Computed values

Crystal & Space group & System & Functional & Remark & Result \\
\hline
Ta & Im-3m & - & r²SCAN & - & reflectivity at 450 nm 40 %; reflectivity at 550 nm 33 %; reflectivity at 633 nm 56 %; reflectivity at 650 nm 62 % \\
NaMgNiIO6 & P312, trigonal & - & r²SCAN & - & V/N 12.3 Å³ per atom \\
Ba2GaTaO6 & Fm-3m, cubic & - & GGA-PBEsol & doubtful & direction-averaged hole mass mh (harmonic mean) 1.258 m_0 \\
Ca3Hf2TaN6 & C2/m & - & r²SCAN & - & magnitude of the Ta quadrupole coupling constant 729 MHz; highest-frequency Ta NQR line 156 MHz \\
NaLi2PS4 & I-42m & - & HSE & - & calculated min. direct gap 3.58 eV; calculated band gap including spin-orbit coupling 3.57 eV \\
Al2O3-TiO2 glass (molar ratio 55:45) & - & - & r²SCAN+rVV10 & a learned potential made the glass; this method failed its lab check; its conductivities tend to be low & Allen-Feldman thermal conductivity at 100 K 0.547 W/m·K; Allen-Feldman thermal conductivity at 150 K 0.862 W/m·K; Allen-Feldman thermal conductivity at 200 K 1.10 W/m·K; Allen-Feldman thermal conductivity at 250 K 1.28 W/m·K; Allen-Feldman thermal conductivity at 400 K 1.58 W/m·K; Allen-Feldman thermal conductivity at 500 K 1.68 W/m·K \\
Y6ZnTe3Se2 & C2/m & - & r²SCAN+rVV10 & - & single-crystal elastic constant C44 55.9 GPa; single-crystal elastic constant C55 55.9 GPa; single-crystal elastic constant C66 41.8 GPa; single-crystal elastic constant C15 -20.8 GPa; single-crystal elastic constant C25 20.7 GPa; single-crystal elastic constant C35 -0.4 GPa \\
cubic FeRh(110) deposited on tetragonal MgF2(110) & - & - & r²SCAN+rVV10 & this method failed a lab check: work of separation & work of separation per unit area 0.67 J/m^2 \\
GeSb4STe6 & P-3m1 & - & r²SCAN+rVV10 & - & lowest optical phonon frequency at Γ (imaginary shown as negative) 14.08 cm⁻¹ \\
C4H9Cl2F3O3PSSb & P21/c, monoclinic & - & r²SCAN+D3(BJ) & without LO-TO splitting & highest-frequency Γ mode without LO–TO splitting 3182 cm⁻¹ \\
Re3S4Cl & P21/c, monoclinic & - & r²SCAN shifted to the HSE06 gap & - & refractive index for 589 nm light polarised parallel to the b-axis 3.02; refractive index (589 nm, nearly ⊥ ab plane) 3.04; refractive index at 589 nm for light polarized at 7° to a 3.30 \\
K4BeP2 & R-3m, rhombohedral & - & GGA-PBEsol & doubtful & ⟨ε∞⟩ 4.411; mean long-wavelength refractive index 2.100 \\
Hf4C2SeS & P-6m2, hexagonal & - & r²SCAN & - & zz component of the C electric-field-gradient tensor in its principal axis system 0.33 ×10²¹ V/m²; ηQ(C) 0.00; zz component of the Se electric-field-gradient tensor in its principal axis system 10.0 ×10²¹ V/m²; ηQ(Se) 0.00; zz component of the S electric-field-gradient tensor in its principal axis system 2.77 ×10²¹ V/m²; ηQ(S) 0.00 \\
ScRh3Al & C2/m, monoclinic & - & HSE & - & calculated VBM–CBM gap 0.00 eV \\
GeAsP & C2, monoclinic & - & r²SCAN+rVV10 & - & single-crystal elastic constant C11 28.8 GPa; single-crystal elastic constant C12 9.1 GPa; single-crystal elastic constant C13 14.1 GPa; single-crystal elastic constant C22 85.3 GPa; single-crystal elastic constant C23 21.3 GPa; single-crystal elastic constant C33 73.8 GPa \\
SnSeS4 & P2/m, monoclinic & at 8 gigapascals & LDA & - & lowest optical phonon frequency at Γ (imaginary shown as negative) 87.21 cm⁻¹ \\
FeGa2Se4 & P-42m, tetragonal & (0 0 1) surface, outermost layer half a layer of Fe, subsurface 2 Se, from the bulk band edges & r²SCAN & - & surface IP 5.70 eV \\
SrTiGe2O7 & C2, monoclinic & T = 300 K & r²SCAN & - & lattice thermal conductivity 3.4 W/m·K; kL (no isotope scattering) 3.4 W/m·K; lattice thermal conductivity at a grain size of 100 nm 2.8 W/m·K; lattice heat diffusivity 1.4 mm²/s; CV 2.39 MJ/(m³ K); anharmonic linewidth/frequency (heat-capacity-weighted, %) 2.6 \\
LiAlGeSe4 & I-4, tetragonal & (1 0 0) surface & r²SCAN & - & surface energy 0.49 J/m^2 \\
BaAcBS4 & P21/m, monoclinic & - & r²SCAN & - & 3p-projected electron count per S site in the occupied bands 4.7; centroid of the occupied S 3p PDOS (E_VBM = 0) -1.96 eV \\
Pt5Pb & Cmmm, orthorhombic & fixed Pt5Ga cell & r²SCAN & - & lowest optical phonon frequency at Γ (imaginary shown as negative) 92.93 cm⁻¹ \\
SmCdTl & P63/mmc & - & r²SCAN & - & mean net atomic charge of Sm from Bader analysis 1.36 e; mean net atomic charge of Cd from Bader analysis -0.34 e; mean net atomic charge of Tl from Bader analysis -1.02 e \\
PrSi2 & I41/amd & - & r²SCAN & - & hyperbolic window width 0.00 eV; average interband contribution to Im(ε) in the 800–2500 nm range 36 \\
MgMn3Br8 & R-3m & - & r²SCAN+U+rVV10 & - & effective mass of electrons in the (001) plane 1.5 m_0 \\
Nb2RuCu & P4/mmm, tetragonal & - & GGA-PBEsol & - & Debye temperature ΘD from the average sound velocity 369.2 K \\
CsCuTc2O8 & P-3, trigonal & - & r²SCAN & - & V/N 17.6 Å³ per atom \\
Mo3Te2Se4 & P-6m2, hexagonal & - & r²SCAN+rVV10 & has imaginary modes & wavenumber of the most imaginary phonon mode -9 cm⁻¹; maximum phonon frequency 347 cm⁻¹ \\
Zr2Ru5InB2 & P4/mbm & - & r²SCAN & - & plasma frequency 3.29 eV; RMS Fermi velocity 3.02 ×10⁵ m/s; resistivity–mean free path product (ρλ) 15.6 ×10⁻¹⁶ Ω m²; lowest plasma frequency ωp 2.64 eV; maximum plasma energy ħω_p 4.31 eV; ρ × λ (best axis) 9.97 ×10⁻¹⁶ Ω m² \\
Mn3Ge5Br16 & Cm, monoclinic & - & r²SCAN+U+rVV10 & - & ΔE_hull 21 meV atom⁻¹; density 4.29 g/cc \\
Cu2Al2TeSe3 & C2, monoclinic & - & r²SCAN & - & single-crystal elastic constant C11 109 GPa; single-crystal elastic constant C12 54.3 GPa; single-crystal elastic constant C13 40.4 GPa; single-crystal elastic constant C22 92.8 GPa; single-crystal elastic constant C23 53.2 GPa; single-crystal elastic constant C33 104 GPa \\
rubidium zinc phosphate & P21, monoclinic & - & r²SCAN & without LO-TO splitting & highest-frequency Γ mode without LO–TO splitting 1111 cm⁻¹ \\
Sr2NpO5(OH) & P1 & - & r²SCAN shifted to the HSE06 gap + spin-orbit coupling & - & RI (long-wavelength limit) 1.95; ε∞ 3.81; refractive index at 589 nm 2.02; birefringence in the long-wavelength limit 0.133; birefringence (λ = 589 nm) 0.134; V-number 14 \\